Computed values

HSE gives the Mg2SnSiAs4 (110) surface in I-4, tetragonal (As termination above MgSn, from the bulk band edges) a surface electron affinity of 3.63 eV.